ClCuLaP [No. 166]; r2SCAN+rVV10; mean Bader charge (La) 1.74 e; mean Bader charge (Cu) 0.24 e; mean Bader charge (P) -1.23 e; mean Bader charge (Cl) -0.76 e
ordered SrAu2Ge0.5Si1.5 [No. 115]; r²SCAN; mean Bader charge (Sr) 1.43 e; mean Bader charge (Au) -1.01 e; mean Bader charge (Ge) 0.17 e; mean Bader charge (Si) 0.33 e
CuRh2V [No. 225]; r²SCAN; mean Bader charge (V) 1.29 e; mean Bader charge (Rh) -0.67 e; mean Bader charge (Cu) 0.06 e
CsF2H4N [No. 62]; r²SCAN; mean Bader charge (Cs) 0.91 e; mean Bader charge (N) -1.30 e; mean Bader charge (H) 0.52 e; mean Bader charge (F) -0.85 e